Calculated properties

formula & space group & theory & result \\
\hline
MoNi$_{6}$Si$_{6}$ & P6/mmm, No. 191 & r2SCAN meta-GGA & cell volume (Z = 1) 150.5 Å³ \\
Sr4Zn & Pm-3m & DFT-LDA & conventional cell volume (5 atoms) 222.0 Å³ \\
pyrite-type ruthenium disulphide & Pa-3, No. 205 & DFT (PBE) & volume of the conventional unit cell 180.2 Å³; number of formula units Z 4 \\
RhTa$_{3}$Zr$_{5}$ & Imm2, No. 44 & r2SCAN meta-GGA & conventional cell volume 358.5 Å³; number of atoms in the cell 18; volume per atom 19.91 Å³ \\
Y2Cu2HgTe5 & R3m & r2SCAN meta-GGA & unit-cell volume (hexagonal axes) 889.2 Å³; number of atoms in the cell 30 \\
MgN$_{4}$Sn$_{3}$ & Pm-3m, No. 221 & DFT (PBEsol) & conventional cell volume (Z = 1) 101.5 Å³ \\
Ga$_{2}$KNaO$_{4}$ & C2/m, No. 12 & DFT (PBEsol) & cell volume V 181.7 Å³; number of formula units Z 2 \\
Mg2SiO4 & I-42d & rigid-ion Morse (force field) & conventional cell volume (28 atoms) 325.1 Å³ \\
nickel disilicide & I4/mmm, No. 139 & r2SCAN meta-GGA & unit-cell volume (6 atoms) 75.13 Å³; volume per atom 12.52 Å³ \\
HfMnN$_{2}$ & Pna2$_{1}$, No. 33 & HSE06 hybrid DFT & unit cell volume (Z = 4) 224.0 Å³ \\
AsPt & P6$_{3}$/mmc, No. 194 & DFT (PBEsol) & cell volume V (4 atoms) 70.24 Å³; volume per atom 17.56 Å³ \\
SrCd2I6 & P-3m1 & r²SCAN+rVV10 & unit cell volume 347.8 Å³; number of formula units Z 1 \\
GaInP$_{2}$ & P3m1, No. 156 & MACE-MPA-0 (machine-learned potential) & conventional cell volume 190.9 Å³; number of formula units Z 2 \\
Bi$_{2}$Hf$_{2}$LiRu & P4/mmm, No. 123 & r2SCAN meta-GGA & unit cell volume 130.9 Å³; number of atoms in the cell 6 \\
Ga$_{4}$In$_{2}$SeTe$_{5}$ & Cm, No. 8 & PET-MAD-S 1.6+D3(BJ) (machine-learned potential) & conventional cell volume (24 atoms) 745.6 Å³; volume per atom 31.07 Å³ \\
C$_{4}$H$_{6}$N$_{6}$S$_{3}$ & C2/c, No. 15 & rVV10 & unit cell volume (76 atoms) 890.0 Å³ \\
ordered Ga$_{0.2}$Al$_{0.8}$As & Imm2, No. 44 & DFT (PBEsol) & unit-cell volume 457.7 Å³; number of atoms in the cell 20 \\
C$_{2}$ISc$_{3}$ & P-3m1, No. 164 & PET-OMAD-S (machine-learned potential) & unit cell volume (Z = 1) 98.42 Å³ \\
YNiHf2N4 & Cmcm & r2SCAN meta-GGA & unit-cell volume (Z = 4) 378.9 Å³ \\
NbSiTaTe$_{4}$ & P2$_{1}$/c, No. 14 & r²SCAN+rVV10 & unit cell volume (Z = 4) 728.8 Å³ \\
KAg2BiCl6 & R-3 & PBEsol+D3(BJ) & unit cell volume (hexagonal axes) 835.1 Å³; number of atoms in the cell 30 \\
Al$_{2}$Ga$_{2}$N$_{3}$Sb & Cm, No. 8 & SOGGA & unit cell volume 240.1 Å³; number of atoms in the cell 16; volume per atom 15.01 Å³ \\
La$_{2}$O$_{9}$Ta$_{2}$ & C2/m, No. 12 & PET-OMat-S (machine-learned potential) & unit cell volume (26 atoms) 392.5 Å³ \\
Al$_{3}$RhRu$_{2}$ & P4/mmm, No. 123 & r²SCAN-L & unit-cell volume 80.19 Å³; number of formula units Z 1; volume per atom 13.37 Å³ \\
CuH$_{2}$Pd$_{4}$ & I4/m, No. 87 & r2SCAN meta-GGA & volume of the unit cell (14 atoms) 158.3 Å³; volume per atom 11.31 Å³ \\
2H-silicon carbide & - & PET-OMat-S (machine-learned potential) & unit-cell volume 42.01 Å³; number of atoms in the cell 4; volume per atom 10.50 Å³ \\
Au$_{2}$CCa$_{4}$NRh$_{2}$ & I4/mmm, No. 139 & MACE-MPA-0 (machine-learned potential) & unit cell volume (Z = 2) 395.5 Å³ \\
Hf$_{3}$Pt$_{4}$S$_{14}$ & R-3, No. 148 & r²SCAN+rVV10 & volume of the conventional unit cell (hexagonal axes, 126 atoms) 2647 Å³ \\
CoNi2Si6 & Immm & MACE-MPA-0 (machine-learned potential) & conventional cell volume (Z = 2) 238.1 Å³ \\
Nb$_{5}$Se$_{4}$ & I4/m, No. 87 & r2SCAN meta-GGA & volume of the conventional unit cell (Z = 2) 341.0 Å³; volume per atom 18.95 Å³ \\
B$_{2}$Ru$_{3}$Y & P6/mmm, No. 191 & r2SCAN meta-GGA & unit-cell volume 78.42 Å³; number of atoms in the cell 6 \\
lead(II) bromide & Fm-3m, No. 225 & r2SCAN meta-GGA & volume of the unit cell (Z = 4) 400.2 Å³ \\